Ga2Al2PSbAs2 (Pm); r²SCAN; unit cell volume 189.0 Å³; number of atoms in the cell 8